DFT results

Ag2BiAuCl6 (P1)
functional: r²SCAN+rVV10
volume of the conventional unit cell: 266.3 Å³
number of atoms in the cell: 10
volume per atom: 26.63 Å³

Li2AgSn2 (I4_1/amd)
functional: r2SCAN meta-GGA
volume of the conventional unit cell (Z = 4): 420.6 Å³
volume per atom: 21.03 Å³

Au2In5Sn3 (P1)
functional: DFT (PBEsol)
unit cell volume: 242.8 Å³
number of atoms in the cell: 10
volume per atom: 24.28 Å³

CsRbGeTeS2 (C2/m)
functional: r²SCAN+rVV10
cell volume (24 atoms): 870.7 Å³